Within r²SCAN, Li4Ga3Si3O12Cl sodalite is found to have an effective mass of electrons of 0.52 m₀.
monoclinic TiSnF6 (C2/m) was studied in r²SCAN, where its effective mass of electrons equals 6.90 m₀.